First-principles data

According to optB86b-vdW, CaAlInO4 (space group P2_1/m, No. 11) has a volume of the conventional unit cell (14 atoms) of 171.7 Å³.
According to PET-OMat-S (machine-learned potential), AuIn2Sn (space group I-4m2, No. 119) has a volume of the conventional unit cell (8 atoms) of 194.9 Å³ and a volume per atom of 24.36 Å³.
At the GFN1-xTB (tight binding) level, B20 CoSi shows a volume of the conventional unit cell of 91.91 Å³ and a number of formula units Z of 4.
According to PBEsol, Cu2SiSe3 (space group Cmc2_1, No. 36) has a volume of the conventional unit cell of 486.1 Å³, a number of formula units Z of 4 and a volume per atom of 20.25 Å³.
At the r²SCAN+rVV10 level, AcZnGe (space group P-6m2) shows a volume of the conventional unit cell (6 atoms) of 149.4 Å³.
According to PBEsol, CsLuCl4 (space group R-3m, No. 166) has a volume of the conventional unit cell (hexagonal axes, 18 atoms) of 529.8 Å³.
According to r2SCAN, Mn4Pt10ZnGe (space group P2/m, No. 10) has a volume of the conventional unit cell (Z = 1) of 237.6 Å³.
At the LDA level, Ga5NSb4 (space group P4/mmm) shows a volume of the conventional unit cell (Z = 1) of 208.8 Å³.
At the LDA level, W3Mo3Ru2 (space group P-4m2, No. 115) shows a volume of the conventional unit cell of 118.6 Å³, a number of formula units Z of 1 and a volume per atom of 14.82 Å³.
According to r2SCAN, ZrTi7N4 (space group Amm2, No. 38) has a volume of the conventional unit cell of 306.3 Å³, a number of formula units Z of 2 and a volume per atom of 12.76 Å³.
According to PBE, BaS2 (space group Cmcm, No. 63) has a volume of the conventional unit cell of 397.4 Å³ and a number of atoms in the cell of 12.
According to r2SCAN, RbClF4 (space group I4/mcm, No. 140) has a volume of the conventional unit cell (24 atoms) of 448.8 Å³.
According to r²SCAN+rVV10, WONI (space group Pnma) has a volume of the conventional unit cell (16 atoms) of 326.1 Å³.
At the PET-OMat-S (machine-learned potential) level, Cr4VN3 (space group P6_3/mmc, No. 194) shows a volume of the conventional unit cell (16 atoms) of 157.8 Å³.
At the PET-MAD-S 1.6 (machine-learned potential) level, HfScN2 (space group P4/mmm) shows a volume of the conventional unit cell (4 atoms) of 45.76 Å³.
At the r²SCAN+rVV10 level, CsNaSn2Sb2 (space group R3m) shows a volume of the conventional unit cell (hexagonal axes) of 647.3 Å³ and a number of formula units Z of 3.
According to PET-OMat-S (machine-learned potential), MnFeNi2 (space group Pmmm, No. 47) has a volume of the conventional unit cell (4 atoms) of 46.86 Å³.
At the r2SCAN level, SrCoRuGe2 (space group I-4m2, No. 119) shows a volume of the conventional unit cell (Z = 2) of 184.0 Å³.
At the B3LYP level, rock salt TmAs (space group Fm-3m, No. 225) shows a volume of the conventional unit cell of 194.2 Å³ and a number of atoms in the cell of 8.
At the PBEsol level, MoWO5 (space group Amm2, No. 38) shows a volume of the conventional unit cell of 183.2 Å³ and a number of formula units Z of 2.
According to HSE06, Li2BaSiSTeSe2 (space group Cm, No. 8) has a volume of the conventional unit cell (Z = 2) of 416.1 Å³ and a volume per atom of 26.01 Å³.
At the r²SCAN+U level, BaNi2HfO6 (space group Pm, No. 6) shows a volume of the conventional unit cell (40 atoms) of 508.4 Å³.
According to r2SCAN, LaTh2Si6 (space group P6/mmm, No. 191) has a volume of the conventional unit cell of 187.0 Å³ and a number of formula units Z of 1.
At the r2SCAN level, CuInSnTe4 (space group I-4, No. 82) shows a volume of the conventional unit cell (Z = 2) of 465.3 Å³ and a volume per atom of 33.23 Å³.